Calculated properties

[r²SCAN] HfNbV₄ [F4̄3m]: mean Hf Bader volume = 15.5 Å^3, mean Nb Bader volume = 18.6 Å^3, mean V Bader volume = 14.9 Å^3